Within r2SCAN meta-GGA, cubic IrRuZrY (F-43m) is found to have a reflection dip wavelength λ_dip of 440 nm and a dip reflectivity R_dip of 39 %.
Within r2SCAN meta-GGA, hexagonal InCu2Mg (P63/mmc) is found to have a reflection dip wavelength λ_dip of 460 nm and a dip reflectivity R_dip of 52 %.
Within r2SCAN meta-GGA, Sr2Pt4BiAs3 (P-4m2) is found to have a reflection dip wavelength λ_dip of 440 nm and a dip reflectivity R_dip of 35 %.
Within r2SCAN meta-GGA, tetragonal RuPaPH (P4/nmm) is found to have a reflection dip wavelength λ_dip of 570 nm and a dip reflectivity R_dip of 46 %.
Within r2SCAN meta-GGA, SrPdGaSn (R3m) is found to have a reflection dip wavelength λ_dip of 450 nm and a dip reflectivity R_dip of 35 %.
Within r2SCAN meta-GGA, trigonal WTiP2 (P-3m1) is found to have a reflection dip wavelength λ_dip of 410 nm and a dip reflectivity R_dip of 46 %.
tetragonal GaLaBa (P4/nmm) was studied in r2SCAN meta-GGA, where its reflection dip wavelength λ_dip equals 620 nm and its dip reflectivity R_dip equals 50 %.
Within r2SCAN meta-GGA, monoclinic Al9Ru2 (P21/c) is found to have a reflection dip wavelength λ_dip of 630 nm and a dip reflectivity R_dip of 50 %.